DFT (r2SCAN) predicts that CaNi2In5 (space group Immm) has an ωp of 4.53 eV, a root-mean-square Fermi velocity of 7.36 ×10⁵ m/s, a product of resistivity and mean free path of 18.9 ×10⁻¹⁶ Ω m², an ωp,min of 4.07 eV, a ħω_p (max) of 4.94 eV and a ρλ product along the best axis of 15.8 ×10⁻¹⁶ Ω m².
DFT (r2SCAN) predicts that HfTiCu3 (space group P4/nmm) has a ΔEf of -0.13 eV per atom.
DFT (r2SCAN) gives AgBiVO5 (space group P-1) a largest local spin moment inside an integration sphere of 0.41 μB.
r2SCAN with HSE06's shift gives amorphous Si57C43 at 2.589 g/cm³ (remark: a learned potential made the glass; this method failed a lab check: refractive index) a refractive index n at λ = 633 nm of 3.430.
r2SCAN+rVV10 predicts that a film of rock-salt ThP(100) on orthorhombic LaInO3(001) (remark: this method failed a lab check: work of separation) has a work of separation W_sep of 2.32 J/m^2.
r2SCAN+U predicts that MgTi5O10 (space group P2_1/m) has a bulk modulus B of 182 GPa.
DFT (r2SCAN) gives Pb3Ga4Al6GeO20 (space group C2/m) an average volume per atom of 12.3 Å3/atom.
DFT (r2SCAN) gives BaPt2S3 (space group P41212) an energy above the ground-state hull of 0.0 meV per atom, a cohesive energy per atom of 4.89 eV per atom, a D_calc of 7.60 g/cm3 and a formation energy with SOC of -1.156 eV per atom.
DFT (r2SCAN) gives LaY2O4I (space group P4/mmm) a D_calc of 5.491 g/cm3, an average nearest-neighbor distance ⟨dNN⟩ of 2.418 angstrom, a cell parameter a of 4.023 angstrom, a cell parameter along the c axis of 9.483 angstrom and an average Y-site bond length (4 nearest neighbors) of 2.187 angstrom.
r2SCAN+rVV10 gives bulk Janus 3R-molybdenum sulfide selenide (for T = 300 K) a cutoff frequency for 50% of the phonon heat transport of 81 cm⁻¹ and a cutoff frequency for 90% of the phonon heat transport of 142 cm⁻¹.
rMS-RPBEl predicts that the neutral point defect V_Si (4-fold site) in Zr3Ni2Si4 (space group C2/m) (27-site supercell, all Δμ = 0 relative to the elemental phases) (remark: doubtful: it includes the strain energy of another functional's geometry) has a formation energy E_f of 3.15 eV.
DFT (PBEsol) predicts that AlGaN2 (space group Pmc2_1) has a GH of 113.1 GPa, an isotropic Young's modulus in the Voigt–Reuss–Hill (VRH) scheme of 284.6 GPa, a Voigt-Reuss-Hill Poisson ratio ν_VRH of 0.258, a calculated Vickers hardness (empirical relation) of 17.08 GPa and an isotropic aggregate VP of 8.550 km s⁻¹.
hybrid DFT (HSE06) predicts that Mg7Ge2Bi2 (space group R-3m) has an average volume per atom of 24.4 Å3/atom.
r2SCAN+SOC gives C12H20Ca2CuN6O22 (space group P-1) a μ_orb of Cu (spins ∥ [0.13 −0.17 1]) of 0.023 μB and a μ_orb of Cu (spins ∥ [−0.89 1 0.11]) of 0.027 μB.
r2SCAN+rVV10 gives KScI4 (space group C2/c) an average Bader charge of K of 0.85 e, an average Bader charge of Sc of 1.81 e and an average Bader charge of I of -0.67 e.
DFT (PBEsol) predicts that Hf3ZrO8 (space group P-4m2) (biaxial ε∥ = -0.75%, (100) plane) (remark: doubtful) has an orientation-averaged phonon thermal conductivity at room temperature of 3.684 W m-1 K-1, a κL (⊥ c, 300 K) of 4.065 W m-1 K-1, a c-axis component of the lattice thermal conductivity tensor at room temperature of 2.923 W m-1 K-1 and an average lattice thermal conductivity of the isotopically pure crystal at room temperature of 3.688 W m-1 K-1.
DFT (r2SCAN) predicts that PdPt3Ga (space group Cmcm) has a R at λ = 450 nm of 60 %, a R at λ = 550 nm of 63 %, a R at λ = 633 nm of 65 % and a R at λ = 650 nm of 66 %.
DFT (r2SCAN) predicts that K2PrZr(PO4)3 (space group P213) has a K 3p electron count per atom (filled states) of 6.0, a DOS-weighted average of E − E_VBM over occupied K 3p states of -11.52 eV, a Pr 5d electron count per atom (filled states) of 1.1, a DOS-weighted average of E − E_VBM over occupied Pr 5d states of -3.15 eV, a Zr 4d electron count per atom (filled states) of 1.8 and a DOS-weighted average of E − E_VBM over occupied Zr 4d states of -3.96 eV.
DFT (r2SCAN) gives Sc2RhPt (space group P4/mmm) a C_abs/V of a small sphere in water (400–700 nm) of 27 μm²/μm³ and a C_abs/V of a small sphere in water (700–1350 nm) of 5.9 μm²/μm³.
DFT (PBEsol) gives ZrTl6 (space group Fm-3m) a ΔEf of 0.06 eV per atom.
DFT (r2SCAN) gives V4Al41 (space group F-43m) a partial DOS of V 3d states at EF per eV and V atom of 1.03 and a partial DOS of Al 3p states at EF per eV and Al atom of 0.21.
DFT (PBEsol) predicts that Ni5Hg (space group Cmmm) has a theoretical bandgap of 0.00 eV.
r2SCAN+rVV10 with HSE06 band edges gives zinc-blende ZnTe(110) deposited on tetragonal AgAlSe2(101) a valence band step from AgAlSe2 to ZnTe of 0.45 eV and a conduction band step from AgAlSe2 to ZnTe of 0.18 eV.
r2SCAN+U+rVV10 predicts that TlMnCrCl6 (space group P312) has an electron effective mass for density of states calculations of 2.2 m0, an electron effective density of states (Nc) at room temperature of 8.3e+19 cm⁻³, a separation between the lowest conduction band and the next one of the same spin of 0.21 eV, a separation between Ec↑ and Ec↓ of 1.33 eV, a valence-band hole effective mass of 1.6 m0 and a density of states effective mass of holes of 1.5 m0.
r2SCAN+rVV10 gives NH4In8(PH4)I10 (space group Pm) a ΔEf of -0.41 eV per atom.
DFT (r2SCAN) predicts that NiRh3Pt4 (space group C2/m) has a μ_0M_s of 0.29 T and a spin polarization ratio at the Fermi level of -7 %.
r2SCAN+rVV10 gives Cmcm Sr3Sn2O7(100) on R-3m RbHoO2(0001) a work of separation W_sep of 0.22 J/m^2, a minimum interfacial distance of 3.07 angstrom and an interface dipole potential of 0.08 eV.
r2SCAN+rVV10 predicts that RbNa2Np3S8 (space group Cm) has a spin contribution to the total magnetic moment with SOC of 7.64 μB per formula unit.
r2SCAN+rVV10 with HSE06 band edges predicts that the point defect V_Rb in Rb2GeS3 (space group C2/m) (4i site at (0.08, 0, 0.36), under the growth conditions most favorable for the defect) (remark: further charges may be stable) has a formation energy in the 0 charge state with the Fermi level at the valence band maximum of 1.29 eV and a formation energy in the -1 charge state with the Fermi level at the valence band maximum of 2.40 eV.
r2SCANh predicts that Sr2RuH6 (space group Fm-3m) has a theoretical lowest direct bandgap of 3.45 eV, a D_calc of 4.30 g/cm3 and a signed distance to the hull of all other phases (positive above) of -297 meV per atom. Experimentally, it has a density of 4.25 g/cm³ (fluorite-type metal lattice).
r2SCAN+rVV10 gives La2SnBi4 (space group I4/mmm) a bandgap calculated with spin–orbit coupling (SOC) of 0.00 eV.
r2SCAN+rVV10 gives YH2Br (space group R-3m) a theoretical lowest direct bandgap of 2.24 eV.